With LAK, we obtain for SrGa2Bi in P4/mmm a unit cell volume (4 atoms) of 112.9 Å³.
Calculations on SnCN2 in P63/mmc with SevenNet-l3i5 (machine-learned potential) yield a conventional cell volume of 134.8 Å³ and a number of atoms in the cell of 8.
Calculations on beta-CoGa with DFT-PBEsol yield a volume of the unit cell of 22.90 Å³ and a number of atoms in the cell of 2.
Calculations on Cu₆La₄MnS₁₀ in P1̄, No. 2 with DFT-r2SCAN yield a unit cell volume (Z = 1) of 406.4 Å³.
Calculations on NiPd₅Se in P4/mmm, No. 123 with DFT-r2SCAN yield a cell volume V of 109.0 Å³ and a number of formula units Z of 1.
With DFT-r2SCAN, we obtain for RbNa2NiO2 in I4/mmm a unit-cell volume of 202.0 Å³, a number of formula units Z of 2 and a volume per atom of 16.83 Å³.
With DFT-r2SCAN, we obtain for Cd₂Te₃Zn in Imm2, No. 44 a unit cell volume of 394.4 Å³ and a number of atoms in the cell of 12.
Calculations on Ag₇Nb in Im3̄m, No. 229 with DFT-PBE yield a unit cell volume (16 atoms) of 288.2 Å³ and a volume per atom of 18.01 Å³.
With DFT-r2SCAN, we obtain for AsScTe in P4/nmm, No. 129 a volume of the unit cell of 134.2 Å³ and a number of atoms in the cell of 6.
With DFT-r2SCAN, we obtain for HNiSbSr in Pnma, No. 62 a conventional cell volume (Z = 4) of 298.1 Å³.
With PET-OMAD-S (machine-learned potential), we obtain for AgCu₅ in Cmmm, No. 65 a unit cell volume of 147.0 Å³, a number of formula units Z of 2 and a volume per atom of 12.25 Å³.
With r2SCAN+rVV10, we obtain for HgI₄Zn in P4̄m2, No. 115 a unit cell volume of 227.5 Å³ and a number of formula units Z of 1.